DFT results

r2SCAN gives CuHf5Rh4 (P4/mmm, no. 123) an average Bader volume of Hf of 13.7 Å^3, an average Bader volume of Rh of 21.2 Å^3 and an average Bader volume of Cu of 17.9 Å^3.
r2SCAN predicts that GeTa2O6 (Cc) has an average Bader volume of Ge of 17.4 Å^3, an average Bader volume of Ta of 9.2 Å^3 and an average Bader volume of O of 13.0 Å^3.
r2SCAN predicts that Hf2CoB2 (P4/mbm) has an average Bader volume of Hf of 12.2 Å^3, an average Bader volume of Co of 14.3 Å^3 and an average Bader volume of B of 11.7 Å^3.
r2SCAN gives Ti4Ga2CN (P-3m1) an average Bader volume of Ti of 9.7 Å^3, an average Bader volume of Ga of 21.5 Å^3, an average Bader volume of C of 12.8 Å^3 and an average Bader volume of N of 11.6 Å^3.